crystal  space group  theory  remark  formation energy [eV/atom]
BaAu4Bi4  #87  DFT (LDA)  -  -0.16
CaB2ZrS3O3  P1  DFT-PBEsol  -  -2.01
Co7NiGe4  #12  DFT-r2SCAN  doubtful: it includes the strain energy of another functional's geometry  0.00
ZrSn2Te6  #12  DFT (LDA)  -  -0.34
In6N4PAs  P3m1  DFT-PBEsol  -  0.07
Cs3Mn2SnBr9  #164  r2SCAN+U+rVV10  -  -1.53
NbPt4  #87  optB86b-vdW  doubtful: it includes the strain energy of another functional's geometry  -0.54
CaB2SiS6  P1  DFT-r2SCAN  -  -0.94
GaAlSb2  P-4m2  HSEsol  -  -0.24
Zr5Pb3Sb  P63/mcm  DFT-r2SCAN  -  -0.50
CsTlBeF4  #11  DFT-r2SCAN  -  -2.96
Sc2AgZn2  P4/mbm  DFT-r2SCAN  -  -0.30